First-principles data

formula; symmetry; case; functional; remark; result
Cd8Te7Se; F-43m, cubic; -; HSE06+SOC; -; "undoped conductivity over relaxation time (600 K) 6.5e-05 ×10¹⁸ per Ω m s; undoped conductivity over relaxation time (900 K) 0.0044 ×10¹⁸ per Ω m s"
Hf3Co2RhAl3; P-62m; -; r²SCAN; -; "elastic constant (C11) 239 GPa; elastic constant (C12) 102 GPa; elastic constant (C13) 130 GPa; elastic constant (C33) 180 GPa; elastic constant (C44) 105 GPa"
AlIn3Sb4(100) surface; C2/m, monoclinic; 7.0 Å thick layer; r²SCAN; -; computed band gap 0.0 eV
Ca3LiSi2N5; C2/c, monoclinic; -; r²SCAN; -; "electrons per atom (filled shells, Si 3p) 1.2; band centre from the valence band top (filled shells, Si 3p) -4.34 eV; electrons per atom (filled shells, N 2p) 4.7; band centre from the valence band top (filled shells, N 2p) -2.38 eV"
AuNa2F8; C2/m, monoclinic; -; HSE06; -; sizes of the largest moments within atomic spheres (F) 0.48 μB
BiK3F6; P21/c, monoclinic; -; r²SCAN; -; "energy above hull 18 meV/atom; cohesive energy 3.85 eV/atom; density 3.80 g/cm³; formation energy with spin-orbit coupling -2.783 eV/atom"
amorphous Se67Ge33; -; -; r2SCAN+rVV10; a learned potential made the glass; "density 4.083 g/cm³; Young's modulus 15.166 GPa; mean coordination 2.657; mean bond length 2.381 Å; formation energy -0.191 eV/atom"
LuBiO4; C2/c; at 300 K; r²SCAN; -; "lattice thermal conductivity 3.8 W/(m K); isotopically pure lattice thermal conductivity 3.8 W/(m K); lattice thermal conductivity in 100 nm grains 2.9 W/(m K); lattice thermal diffusivity 1.5 mm²/s; isochoric heat capacity 2.60 MJ/(m³ K); heat capacity weighted anharmonic linewidth percent of frequency 3.0"
4H-SiC; P63mc, hexagonal; pair made of a silicon monovacancy and a substitutional germanium impurity at the silicon site; HSE06; "Ge_Si–v_Si(0) can rearrange into a lower defect; Ge_Si–v_Si can rearrange into a lower defect"; "transition level above valence band (0/-1) 1.31 eV; transition level below conduction band (0/-1) 1.83 eV"
Na2AlCO7P; P21/m, monoclinic; -; r²SCAN; -; "electrons per atom (filled shells, Al 3p) 0.7; band centre from the valence band top (filled shells, Al 3p) -5.37 eV; electrons per atom (filled shells, C 2p) 1.4; band centre from the valence band top (filled shells, C 2p) -5.45 eV; electrons per atom (filled shells, P 3p) 1.1; band centre from the valence band top (filled shells, P 3p) -5.40 eV"
C4H12I5N; C2/c, monoclinic; -; r2SCAN+rVV10; -; "nearest neighbours (C–H) 1.09 Å; nearest neighbours (C–N) 1.49 Å; nearest neighbours (I–I) 2.84 Å"
PdNb2Se6; C2/m; -; SG4; -; density of states within about 0.2 eV of the Fermi level 0.223 states/eV per atom
C13H9IN2O6; P-1; -; r2SCAN+rVV10; -; "electrons per atom (filled shells, N 2p) 2.6; band centre from the valence band top (filled shells, N 2p) -7.00 eV; electrons per atom (filled shells, I 5p) 4.8; band centre from the valence band top (filled shells, I 5p) -1.27 eV"
Y2SrBa3Sb2O12; R3, rhombohedral; n-type carriers; HSE06+SOC; -; "highest power factor over relaxation time (300 K) 7.5 ×10¹⁰ W/(m K² s); highest power factor over relaxation time (600 K) 23 ×10¹⁰ W/(m K² s); highest power factor over relaxation time (900 K) 34 ×10¹⁰ W/(m K² s)"
MnVP2O8F2; P-1, triclinic; for T = 600 K; r2SCAN+U; -; "median free path (heat carriers) 6.5 nm; median speed (heat carriers) 3.2 km/s; median lifetime (heat carriers) 2.1 ps"
TiInCuS3; P21/m, monoclinic; -; r²SCAN; -; elastic constant (C46) 7.5 GPa